{"compound": "NaGaSn", "space_group": "F-43m", "method": "r2SCAN+rVV10", "cell volume V (12 atoms) [Å³]": 296.0}
{"compound": "PdIn4Sb", "space_group": "C2/m, monoclinic", "method": "PBEsol", "volume of the unit cell [Å³]": 285.4, "number of atoms in the cell": 12}
{"compound": "siderite (iron carbonate)", "space_group": "R-3c, rhombohedral", "method": "revTPSS", "cell volume (hexagonal axes) [Å³]": 289.5, "number of atoms in the cell": 30}
{"compound": "Li2ReCl6", "space_group": "R-3, rhombohedral", "method": "PBE+D3(BJ)", "cell volume (hexagonal axes, 27 atoms) [Å³]": 565.0}
{"compound": "GaAl3N2SbAs", "space_group": "Cm, monoclinic", "method": "PBEsol", "volume of the unit cell [Å³]": 273.7, "number of formula units Z": 2}
{"compound": "BaCo2Ge", "space_group": "P6_3/mmc, hexagonal", "method": "r2SCAN", "remark": "doubtful", "volume of the conventional unit cell (Z = 2) [Å³]": 173.4}
{"compound": "Pd4Ni", "space_group": "I4/mmm, tetragonal", "method": "PBEsol", "unit-cell volume (10 atoms) [Å³]": 137.8}
{"compound": "GeS2 (germanium disulfide)", "space_group": "Pa-3, cubic", "method": "LDA", "unit cell volume (12 atoms) [Å³]": 206.3}
{"compound": "Bi2GaO5", "space_group": "C2/c, monoclinic", "method": "HSE06", "volume of the unit cell (64 atoms) [Å³]": 993.3, "volume per atom [Å³]": 15.52}
{"compound": "Sc6Si", "space_group": "P-1, triclinic", "method": "r2SCAN", "unit cell volume [Å³]": 1604, "number of formula units Z": 10}
{"compound": "Na2LiCu3C6", "space_group": "R32, rhombohedral", "method": "PBEsol", "unit cell volume (hexagonal axes, 36 atoms) [Å³]": 664.1, "volume per atom [Å³]": 18.45}
{"compound": "VOCl (vanadium(III) oxychloride)", "space_group": "Pmmn, orthorhombic", "method": "r2SCAN", "volume of the conventional unit cell [Å³]": 101.9, "number of formula units Z": 2, "volume per atom [Å³]": 16.99}
{"compound": "Li12CrMoN8", "space_group": "P-4m2", "method": "PET-OMat-S (machine-learned potential)", "cell volume [Å³]": 210.5, "number of formula units Z": 1}
{"compound": "KScHf2O6", "space_group": "Pmm2, orthorhombic", "method": "SevenNet-0 (machine-learned potential)", "cell volume V [Å³]": 144.2, "number of formula units Z": 1}
{"compound": "Ag2HgGeO4", "space_group": "Ama2, orthorhombic", "method": "PBEsol", "unit cell volume [Å³]": 480.4, "number of formula units Z": 4}
{"compound": "PdNi4", "space_group": "C2/m", "method": "EAM (force field)", "unit-cell volume (Z = 2) [Å³]": 118.6}
{"compound": "LiTaO3", "space_group": "Pm-3m", "method": "r2SCAN", "volume of the unit cell [Å³]": 60.70, "number of atoms in the cell": 5}
{"compound": "ZrTiAg8", "space_group": "C2/m, monoclinic", "method": "EAM (force field)", "volume of the unit cell (20 atoms) [Å³]": 355.2}
{"compound": "Sc2GaN3", "space_group": "C2/m", "method": "PBE", "volume of the conventional unit cell [Å³]": 264.1, "number of formula units Z": 4}
{"compound": "LiCuP", "space_group": "I4/mmm", "method": "PBEsol", "volume of the conventional unit cell [Å³]": 202.8, "number of atoms in the cell": 12}
{"compound": "SrAg6O4", "space_group": "Pnna, orthorhombic", "method": "r2SCAN", "volume of the unit cell (Z = 4) [Å³]": 723.4}
{"compound": "TiVC2", "space_group": "P4/mmm", "method": "PBE", "volume of the unit cell (4 atoms) [Å³]": 38.36}
{"compound": "NiRuP6", "space_group": "C2/m, monoclinic", "method": "r2SCAN", "unit cell volume [Å³]": 495.7, "number of atoms in the cell": 32, "volume per atom [Å³]": 15.49}
{"compound": "chalcopyrite copper indium telluride", "method": "CHGNet 0.3.0 (machine-learned potential)", "conventional cell volume [Å³]": 498.8, "number of formula units Z": 4}